{"compound": "PtHfO4", "space_group": "Imma", "method": "first-order quasi-harmonic phonons in HSE06 (with r2SCAN's k-mesh correction)", "volume at 300 K with vibrations by HSE06 [Å³ per atom]": 11.67, "share of the positive part of the expansion at 300 K that modes with a negative Grüneisen parameter cancel, by HSE06 [%]": 22}